{"compound": "SnV2", "space_group": "I4/mmm", "system": "(001) in-plane biaxial strain of +1.5%", "method": "DFT-PBEsol", "volume [Å³/atom]": 15.6}
{"compound": "Ti2WPd", "space_group": "P4/mmm", "method": "N12", "volume [Å³/atom]": 15.5}
{"compound": "MoxW1−xSe2 (x = 0.5)", "space_group": "P63/mmc", "system": "configurationally random alloy", "method": "r²SCAN+rVV10", "volume [Å³/atom]": 20.7}
{"compound": "Mg3GeO5", "space_group": "P21/m", "method": "DFT-r2SCAN", "volume [Å³/atom]": 10.0}